Calculated properties

With r²SCAN, we obtain for NiCo₂FeN (P4/mmm) a states at the Fermi level per eV per atom of its element (Fe 3d) of 0.64, a states at the Fermi level per eV per atom of its element (Co 3d) of 0.75, a states at the Fermi level per eV per atom of its element (Ni 3d) of 0.81 and a states at the Fermi level per eV per atom of its element (N 2p) of 0.17. With r²SCAN, we obtain for Ba14SrPd (Amm2) a mean Bader basin volume (Ba) of 61.9 Å³, a mean Bader basin volume (Sr) of 71.4 Å³ and a mean Bader basin volume (Pd) of 48.6 Å³. With r2SCAN+U, we obtain for Mn₃CaO₆ (P2₁/c) a mean Bader charge (Ca) of 1.61 e, a mean Bader charge (Mn) of 1.87 e and a mean Bader charge (O) of -1.20 e. With r2SCAN+rVV10 with HSE06 band edges, we obtain for a carbon-on-oxygen substitution in O'-form P₂O₅ (crystallographic site 8d, x/a = 0.13, y/b = 0.0, z/c = 0.29) a zero phonon line (hole capture at charge -1) of 4.46 eV, a relaxation energy (hole capture at charge -1) of 0.82 eV, a mean phonon energy (hole capture at charge -1) of 163 meV, a classical barrier to nonradiative capture (hole capture at charge -1) of 4.06 eV, an emission peak if radiative (hole capture at charge -1) of 3.64 eV and an emission width at 300 K (hole capture at charge -1) of 0.86 eV. With r²SCAN, we obtain for beta-CeS₂ a colour CIELAB (L*) of 61, a colour CIELAB (a*) of -2, a colour CIELAB (b*) of -1 and a colour CIELAB (C*) of 3. Calculations on ordered Ba₀.₅Sr₀.₅Pt₅ (Pmmm) with r²SCAN yield a states at the Fermi level per eV per atom of its element (Ba 5d) of 0.091, a states at the Fermi level per eV per atom of its element (Sr 4d) of 0.087 and a states at the Fermi level per eV per atom of its element (Pt 5d) of 0.53. With r2SCAN+U+rVV10, we obtain for CrLiRb₂Cl₆ (P3̄m1) a field gradient Vzz (Cl) of 11.0 ×10²¹ V/m², a field gradient's asymmetry (Cl) of 0.20, a quadrupole coupling size (Cl) of 21.7 MHz and a highest NQR line (Cl) of 10.9 MHz. Calculations on C12H14Br2N2O4Zn (P-1) with r2SCAN+rVV10 yield an electron density of states mass of 10 m_e, an effective density of conduction states at 300 K of 8.5e+20 per cm³, a distance to the next conduction band of 0.07 eV, a hole mass of 11 m_e, a hole density of states mass of 14 m_e and an effective density of valence states at 300 K of 1.4e+21 per cm³. Calculations on Al₃Pd₁₂Mg (P4/mmm) with r²SCAN yield an absorption of a small sphere in water (400 to 700 nm) of 14 μm²/μm³ and an absorption of a small sphere in water (700 to 1350 nm) of 5.4 μm²/μm³. Calculations on ZnRhSc₃ (Cmcm) with r²SCAN (remark: metallic, and in good metals electrons carry most of the heat) yield a bulk over shear modulus of 2.30, a longitudinal sound speed of 5.09 km/s, a transverse sound speed of 2.67 km/s, a mean sound speed of 2.99 km/s, a Debye temperature of 333 K and a minimum lattice thermal conductivity of 0.82 W/(m K). With r²SCAN, we obtain for Ti₂Sc₂C₃ (C2/m) a reflectance (450 nm) of 37 %, a reflectance (550 nm) of 39 %, a reflectance (633 nm) of 41 % and a reflectance (650 nm) of 42 %. With r²SCAN, we obtain for Zr2Pt2Zn15 (R-3m) a states at Fermi level with spin-orbit coupling of 0.29 per eV per atom and a cohesive energy with spin-orbit coupling of 2.59 eV/atom. With r²SCAN, we obtain for BaPbP2O7 (Pnma) an energy above hull of 0.0 meV/atom, a cohesive energy of 5.45 eV/atom, a density of 4.98 g/cm³ and a formation energy with spin-orbit coupling of -2.549 eV/atom. With PBEsol, we obtain for a neutral Sr vacancy in Sr2OsO6 (P-3) (27-atom cell) a calculated widest gap near the Fermi level of 0.994 eV and a calculated gap between filled and empty levels of 0.994 eV. Calculations on ordered Ga₀.₆₂₅Al₀.₃₇₅ (C2/m) with r²SCAN yield an elastic constant (C11) of 85.7 GPa, an elastic constant (C12) of 67.2 GPa, an elastic constant (C13) of 57.1 GPa, an elastic constant (C22) of 64.2 GPa, an elastic constant (C23) of 73.0 GPa and an elastic constant (C33) of 75.0 GPa. With r2SCAN+rVV10, we obtain for P4̄m2 Si₃Ge(110) [diamond structure (100)] covered by Fd3̄m C(100) a shortest distance across of 1.85 Å. With r²SCAN, we obtain for Fe₆NbGe₆ (P6/mmm) a log moment slope with log volume of 0.82 and a hydrostatic bulk modulus of 148 GPa. Calculations on Ta₂Rb₃As₄O₁₂I (P2₁/c) with r²SCAN yield a formation energy of -2.0 eV per atom. Calculations on NdPO₄ (P6₂22) with r²SCAN yield a powder d of 0.00 pm/V and a largest d with pump and harmonic polarised alike of 0.00 pm/V. Calculations on VSc₂Li₃O₆ (P1̄) with HSE06 yield a sizes of the largest moments within atomic spheres (V) of 1.52 μB. Calculations on the Ag₂GeS₃(100) surface (Cmc2₁) (AgS termination above GeS, from the bulk band edges) with r²SCAN yield a surface ionization energy of 5.8 eV. Calculations on Fm-3m KBr(100) on I41/a BaAu2O4(112) with r2SCAN+rVV10 with HSE06 band edges yield a valence offset (film less substrate) of -0.599 eV and a conduction offset (film less substrate) of 1.91 eV. Calculations on Ni8BP2 (C2/m) with r²SCAN yield an elastic constant (C44) of 85.4 GPa, an elastic constant (C55) of 41.9 GPa, an elastic constant (C66) of 50.7 GPa, an elastic constant (C15) of -29.5 GPa, an elastic constant (C25) of 23.1 GPa and an elastic constant (C35) of 4.0 GPa. With r2SCAN+U, we obtain for V₂P₃O₁₂ (P2₁/c) an effective density of valence states at 300 K of 1e+20 per cm³, a distance to the next valence band of its spin of 0.00 eV and a distance to the valence top of the other spin of 1.07 eV.